Calculated properties

| Compound | Symmetry | Method | Result |
|---|---|---|---|
| LiRhAl2 | Cmme, No. 67 | PBEsol | volume of the unit cell 216.2 Å³; number of formula units Z 4 |
| MgAl3NOF12 | Cm, No. 8 | HSE06+D3 | unit cell volume 472.0 Å³; number of formula units Z 2 |